* Ag2ZnSnS2Te2 (space group Ama2): MACE-MPA-0 (machine-learned potential) Voigt–Reuss–Hill shear modulus 7.71 GPa, Young's modulus E in the Hill approximation 21.60 GPa, highest phonon frequency at q = 0 for the cell used in the calculation 243.0 cm-1, energy difference ΔE with respect to the Fmm2 ordered configuration 55.11 meV/atom, polycrystalline Poisson's ratio ν (Hill average) 0.401, longitudinal sound velocity v_l (polycrystalline) 2.976 km s⁻¹
* Au5NiAs (space group P4/mmm): PET-OMat-S (machine-learned potential) Voigt–Reuss–Hill shear modulus 20.73 GPa, Young's modulus E in the Hill approximation 58.60 GPa, stiffness matrix element C11 137.0 GPa, stiffness matrix element C12 99.46 GPa, stiffness matrix element C13 102.0 GPa, stiffness matrix element C33 133.9 GPa
* ScGaAl2N4 (space group Pmm2): PET-OMAD-S (machine-learned potential) Voigt–Reuss–Hill shear modulus 74.19 GPa, Young's modulus E in the Hill approximation 195.1 GPa, polycrystalline Poisson's ratio ν (Hill average) 0.315, longitudinal sound velocity v_l (polycrystalline) 8.260 km s⁻¹, polycrystalline transverse sound velocity 4.292 km s⁻¹, Debye temperature derived from elastic moduli 632.1 K
* Co3Ga2Al2 (space group R-3m): PET-OMat-S (machine-learned potential) Voigt–Reuss–Hill shear modulus 74.54 GPa, Young's modulus E in the Hill approximation 190.3 GPa, stiffness matrix element C11 256.2 GPa, stiffness matrix element C12 94.14 GPa, stiffness matrix element C13 78.81 GPa, stiffness matrix element C33 260.0 GPa
* Ru3PtPdNi7 (space group Pmmm): SevenNet-l3i5 (machine-learned potential) Voigt–Reuss–Hill shear modulus 75.58 GPa, Young's modulus E in the Hill approximation 204.6 GPa, polycrystalline Poisson's ratio ν (Hill average) 0.353, longitudinal sound velocity v_l (polycrystalline) 5.446 km s⁻¹, polycrystalline transverse sound velocity 2.594 km s⁻¹, Debye temperature derived from elastic moduli 374.2 K
* Mg3NbAu4 (space group P4/mmm): PET-MAD-S 1.6 (machine-learned potential) Voigt–Reuss–Hill shear modulus 31.64 GPa, Young's modulus E in the Hill approximation 85.31 GPa, stiffness matrix element C11 117.6 GPa, stiffness matrix element C12 68.57 GPa, stiffness matrix element C13 91.32 GPa, stiffness matrix element C33 113.5 GPa
* tetragonal SiS2 (space group I-42d): DFT (PBEsol) Voigt–Reuss–Hill shear modulus 19.40 GPa, Young's modulus E in the Hill approximation 46.98 GPa, stiffness matrix element C11 54.57 GPa, stiffness matrix element C12 -3.38 GPa, stiffness matrix element C13 26.59 GPa, stiffness matrix element C33 48.29 GPa
* RbBe4As3 (space group P4/mmm): DFT-LDA Voigt–Reuss–Hill shear modulus 36.88 GPa, Young's modulus E in the Hill approximation 89.90 GPa, stiffness matrix element C11 146.8 GPa, stiffness matrix element C12 8.35 GPa, stiffness matrix element C13 25.29 GPa